## CdxGe1−xTe (x = 0.743) (space group #216), random mixed crystal
r²SCAN+rVV10 results
remark: The cell didn't keep the structure that is given, since its atoms moved up to 1.1 Å from their sites, so its values are those of a distorted form
E_f: -0.31 eV atom⁻¹

## BiSc(BO3)2 (space group #148)
r²SCAN+rVV10 results
E_f: -2.68 eV atom⁻¹

## TaNbW2 (space group #44)
MACE-MPA-0 (machine-learned potential) results
E_f: -0.08 eV atom⁻¹

## Pd3Si4 (space group #12)
r²SCAN-L results
remark: doubtful: it includes the strain energy of another functional's geometry
E_f: -0.19 eV atom⁻¹

## PrAu3Al7 (space group #167)
r2SCAN results
E_f: -0.56 eV atom⁻¹

## MgTi2Zr (space group #99)
r2SCAN results
E_f: 0.03 eV atom⁻¹

## lanthanum sulfide bromide (space group #129)
rVV10 results
E_f: -2.35 eV atom⁻¹

## Zr2TiSe6 (space group #12)
r²SCAN+rVV10 results
E_f: -1.47 eV atom⁻¹